DFT results

* TbCo4Ga [#191]: r²SCAN+DMFT at 600 K with a fixed double counting (remark: 4f levels left out) visible light transmittance of a 10 nm metal film (DMFT) 23 %, paramagnetic gap from the DMFT optics calculation 0.0 eV, ∫σ_DMFT(ω)dω/∫σ_band(ω)dω for ħω below 0.5 eV 91 %, DMFT absorption coefficient at 5000 nm 29.7 per μm, DMFT-calculated reflectivity R at λ = 5000 nm 84 %, flat-surface solar absorptivity calculated by DMFT 35.3 %
* CoV2S4 [#12]: r²SCAN+DMFT at 600 K with no U on the anions and a fixed double counting visible light transmittance of a 10 nm metal film (DMFT) 41 %, paramagnetic gap from the DMFT optics calculation 0.0 eV, ∫σ_DMFT(ω)dω/∫σ_band(ω)dω for ħω below 0.5 eV 82 %, DMFT absorption coefficient at 5000 nm 20.8 per μm, DMFT-calculated reflectivity R at λ = 5000 nm 79 %, flat-surface solar absorptivity calculated by DMFT 56.2 %